First-principles data

We ran r²SCAN on BiB$_2$O$_4$F [P3$_2$] and found that its valence-band hole effective mass within the ab plane is 4.9 m_0 and its effective hole mass along the crystallographic c axis is 12 m_0. We ran r2SCAN+U on Cu$_2$F$_3$ [Imm2] and found that its Im ε$_{inter}$ at ħω = 3 eV is 0.73 and its Im ε$_{inter}$ at ħω = 5 eV is 0.56. We ran r2SCAN+rVV10 on C$_6$H$_8$N$_4$O$_6$S$_2$ [C2/c] and found that its electric field gradient V$_{zz}$ at S is 0.90 ×10²¹ V/m², its EFG asymmetry parameter η at the S site is 0.51, its abs(C$_Q$) for S is 1.52 MHz and its maximum sulfur nuclear quadrupole resonance (NQR) frequency is 0.791 MHz. When Ca$_3$NiN [Cmcm] is calculated with r²SCAN, the net spin moment is 0.00 μB per atom. We ran HSEsol on BaZnS$_2$ [Pnma] and found that its volume is 24.1 Å^3/atom. We ran r²SCAN on the 119Sn nuclear gamma resonance (NGR) spectrum of Ca$_2$CuSn$_6$ [Amm2] and found that its average Mössbauer isomer shift (IS) referenced to CaSnO$_3$ or SnO$_2$ is 2.18 mm/s. When Sr$_2$ZnAs$_2$ [Cmc2$_1$] is calculated with r2SCAN+rVV10 shifted to the HSE06 gap, the computed optical absorption onset relative to E$_g$ is 0.22 eV, the direct absorption edge (α = 10 μm⁻¹) is 2.43 eV, the α$_{dir}$(589 nm) is 5.8 per μm and the ideal PCE at 0.5 μm absorber thickness (direct transitions only) is 27.0 %. We ran r²SCAN on SrPt$_2$ZnGa [I$\bar{4}$m2] and found that its R(450 nm) is 49 %, its R(550 nm) is 49 %, its R(633 nm) is 57 % and its R(650 nm) is 57 %. We ran r2SCAN+U on CuHgO$_2$ [P4$_1$2$_1$2] and found that its density is 8.72 g cm⁻³ and its energy relative to competing phases is 53 meV/atom. We ran r2SCAN+U on NaPuVBr$_6$ [P$\bar{3}$1c] and found that its electric field gradient V$_{zz}$ at Na is -0.087 ×10²¹ V/m², its EFG asymmetry parameter η at the Na site is 0.39, its abs(C$_Q$) for Na is 0.218 MHz, its maximum sodium nuclear quadrupole resonance (NQR) frequency is 0.112 MHz, its electric field gradient V$_{zz}$ at V is -0.28 ×10²¹ V/m² and its EFG asymmetry parameter η at the V site is 0.46. When conduction-band electrons in SrPS$_4$ [P$\bar{1}$] is calculated with HSE06+SOC, the maximum PF/τ at room temperature is 14 ×10¹⁰ W/(m K² s), the maximum PF/τ at 600 K is 19 ×10¹⁰ W/(m K² s) and the maximum PF/τ at 900 K is 20 ×10¹⁰ W/(m K² s). When Cu$_2$Fe$_5$Pd [Imm2] is calculated with GGA-PBEsol, the net spin moment is 1.62 μB per atom. When AgIn$_3$As$_2$S$_2$ [P$\bar{4}$m2] is calculated with MACE-MPA-0 (machine-learned potential), the volume is 27.6 Å^3/atom. When an amorphous Ga$_{0.7}$Al$_{0.3}$O$_{1.5}$/4H-SiC gate stack is calculated with r2SCAN with hybrid band edges (remark: a learned potential made the glass), the VBO (hole barrier) is 2.75 eV. We ran r²SCAN on TeSe [P1] and found that its net spin moment is 0.00 μB per atom. When CsHgAlCl$_6$ [P312] is calculated with SCAN, the average electron effective mass is 0.99 m_0. When TaIrAl [Imma] is calculated with GGA-PBEsol, the compression modulus is 244 GPa. When (ClO2)GeF5 [C2221] is calculated with r²SCAN (remark: signs depend on the cell's orientation), the SHG coefficient d$_{14}$ is 3.16 pm/V. We ran r²SCAN on ScZr$_2$ [Cmcm] and found that its (ρλ)_max (worst transport axis) is 18.6 ×10⁻¹⁶ Ω m². We ran r2SCAN+rVV10 on MoO$_3$ [Cmcm] (remark: has imaginary modes; without LO-TO splitting) and found that its highest Γ-point phonon frequency is 1059 cm^-1. In experiments on MoO3 (Pnma), the highest zone-centre phonon is 1000 cm⁻¹ (298 K, b_u Mo-O1 stretch, infrared spectroscopy). When BaSrCaWO$_6$ [Cm] is calculated with r²SCAN, the maximum electronic contribution to the Pockels coefficient is 0.28 pm/V. When Tl3Ce2MnS6 [C2/m] is calculated with r2SCAN+rVV10, the density of states at the Fermi level with spin-orbit coupling is 0.93 per eV per atom. When the SnTe (001) surface [Pnma] (Sn-terminated, with Te beneath, from the bulk band edges) is calculated with HSE, the surface ionization potential is 4.33 eV. When a-IGO (In:Ga = 69:31) is calculated with r²SCAN (remark: a learned potential made the glass), the DC dielectric constant is 14.828.